With DFT (r2SCAN), we obtain for Ba3Au2Al4 in C2/m a DOS at the Fermi level (SOC included) of 0.62 per eV per atom.
Calculations on Mg8Pt2Sn intermetallic in C2/m with DFT (r2SCAN) yield a DOS at the Fermi level (SOC included) of 0.33 per eV per atom.
Calculations on YMgPt2 intermetallic in P4/mmm with DFT (r2SCAN) yield a DOS at the Fermi level (SOC included) of 0.38 per eV per atom and an E_coh with spin-orbit coupling of 5.05 eV per atom.
With DFT (r2SCAN), we obtain for calcium iron iridium silicide (Ca2FeIr4Si3) in P-4m2 a DOS at the Fermi level (SOC included) of 0.34 per eV per atom and an E_coh with spin-orbit coupling of 5.66 eV per atom.